DFT results

We ran DFT-PBEsol on L12 SnNi3 and found that its density ρ is 9.85 g/cc, its energy above the convex hull of competing phases is -27 meV per atom and its total density of states (TDOS) at E_F is 0.52 per eV per atom.

We ran DFT-r2SCAN on bismuth platinate (Bi2Pt2O7) in Fd-3m and found that its density ρ is 10.79 g/cc, its energy above the convex hull of competing phases is 11 meV per atom and its cohesive energy per atom is 4.23 eV/atom.

When Pd4CuAuPt2 in I4/mmm is calculated with DFT-r2SCAN, the density ρ is 14.89 g/cc, the average nearest-neighbor distance is 2.760 Å, the lattice parameter a is 5.572 Å, the c lattice constant is 7.733 Å, the Cu–neighbour distance averaged over the 12 closest atoms is 2.769 Å and the Pd–neighbour distance averaged over the 12 closest atoms is 2.769 Å.

When Zr4Rh2N in Fd-3m is calculated with DFT-r2SCAN, the density ρ is 8.16 g/cc, the cohesive energy per atom is 6.60 eV/atom and the total density of states (TDOS) at E_F is 0.883 per eV per atom.

We ran DFT-r2SCAN on GaAgY2 in Fm-3m and found that its density ρ is 6.29 g/cc, its energy above the convex hull of competing phases is 22 meV per atom, its cohesive energy per atom is 4.01 eV/atom and its total density of states (TDOS) at E_F is 0.57 per eV per atom.

We ran r2SCAN+rVV10 on SrSbS3 in C2/m and found that its density ρ is 3.77 g/cc.

When Ga2In2B4AsP7 in P1 (P1-type order, 17% pairs of dissimilar atoms) is calculated with DFT-HSE06, the density ρ is 4.362 g/cc, the average nearest-neighbor distance is 2.102 Å, the lattice parameter a is 6.171 Å, the length of lattice vector b is 7.125 Å and the c lattice constant is 7.358 Å.

We ran r2SCAN+rVV10 on non-crystalline 46B2O3-54SrO (mol%) (remark: a learned potential made the glass) and found that its density ρ is 3.360 g/cc, its tensile modulus is 49.274 GPa, its average number of nearest neighbors per cation is 4.792, its mean bond length ⟨d⟩ is 2.104 Å and its formation energy is -2.877 eV/atom.

When Cu3TmS3 in R-3 is calculated with DFT-HSE06, the density ρ is 6.19 g/cc and the energy above the convex hull of competing phases is -9 meV per atom. In the lab, Cu3TmS3 (trigonal, P-3) shows a density of 6.34 g/cm³ (direct density measurement).

When Ga2GeSe in I-42d is calculated with DFT-r2SCAN, the density ρ is 5.09 g/cc, the energy above the convex hull of competing phases is -6 meV per atom and the cohesive energy per atom is 3.37 eV/atom.

We ran DFT-r2SCAN on GaZr3N in Cmcm and found that its density ρ is 6.92 g/cc, its energy above the convex hull of competing phases is -61 meV per atom, its cohesive energy per atom is 6.13 eV/atom and its total density of states (TDOS) at E_F is 0.52 per eV per atom.

When non-crystalline 41.8Ta2O5-44SiO2-14.2SrO (mol%) is calculated with r2SCAN+rVV10 (remark: a learned potential made the glass), the density ρ is 5.618 g/cc, the tensile modulus is 73.189 GPa, the average number of nearest neighbors per cation is 5.180, the mean bond length ⟨d⟩ is 1.961 Å and the formation energy is -3.036 eV/atom.

When A15 AuTa3 is calculated with DFT-r2SCAN, the density ρ is 17.37 g/cc, the energy above the convex hull of competing phases is 54 meV per atom, the cohesive energy per atom is 6.88 eV/atom and the total density of states (TDOS) at E_F is 1.47 per eV per atom.

We ran r2SCAN+rVV10 on non-crystalline 54SiO2-24.1B2O3-21.9Al2O3 (mol%) (remark: a learned potential made the glass) and found that its density ρ is 2.309 g/cc, its tensile modulus is 57.900 GPa, its average number of nearest neighbors per cation is 3.728, its mean bond length ⟨d⟩ is 1.601 Å and its formation energy is -2.862 eV/atom.

We ran DFT-r2SCAN on Sc35GeN32 in P3m1 and found that its density ρ is 4.26 g/cc, its energy above the convex hull of competing phases is 20 meV per atom, its cohesive energy per atom is 6.46 eV/atom and its total density of states (TDOS) at E_F is 0.13 per eV per atom.

When non-crystalline 55ZnO-33SnO2-12WO3 (mol%) is calculated with r2SCAN+rVV10 (remark: a learned potential made the glass), the density ρ is 6.293 g/cc, the tensile modulus is 98.111 GPa, the average number of nearest neighbors per cation is 5.013, the mean bond length ⟨d⟩ is 2.007 Å and the formation energy is -1.772 eV/atom.

When non-crystalline Ge11As6Sb12Te71 is calculated with r2SCAN+rVV10 (remark: a learned potential made the glass), the density ρ is 5.66 g/cc.

We ran DFT-PBEsol on WTiN2 in P63/mmc and found that its density ρ is 11.20 g/cc, its energy above the convex hull of competing phases is 200 meV per atom and its total density of states (TDOS) at E_F is 0.58 per eV per atom.

When VNb3O10 in Imm2 is calculated with DFT-r2SCAN, the density ρ is 3.77 g/cc, the energy above the convex hull of competing phases is 56 meV per atom and the cohesive energy per atom is 6.49 eV/atom.

We ran DFT-r2SCAN on Sn2SrSe5 in P-1 and found that its density ρ is 5.25 g/cc, its energy above the convex hull of competing phases is 39 meV per atom and its cohesive energy per atom is 3.49 eV/atom.

When Al7Si16AsO48 in P1 is calculated with r2SCAN+rVV10, the density ρ is 2.89 g/cc, the energy above the convex hull of competing phases is 86 meV per atom and the cohesive energy per atom is 6.22 eV/atom.

We ran DFT-PBEsol on FeMnTa8P2 in P422 (superlattice with 1/1 periodicity) and found that its density ρ is 14.50 g/cc, its average nearest-neighbor distance is 2.548 Å, its lattice parameter a is 6.083 Å, its c lattice constant is 5.016 Å, its Fe–neighbour distance averaged over the 10 closest atoms is 2.556 Å and its Mn–neighbour distance averaged over the 10 closest atoms is 2.556 Å.

We ran DFT-r2SCAN on HfMn in Pm-3m and found that its density ρ is 10.86 g/cc, its cohesive energy per atom is 4.80 eV/atom and its total density of states (TDOS) at E_F is 1.649 per eV per atom.

We ran r2SCAN+rVV10 on Hg(IO3)2 in Pca21 and found that its density ρ is 6.70 g/cc, its energy above the convex hull of competing phases is -77 meV per atom and its cohesive energy per atom is 2.71 eV/atom.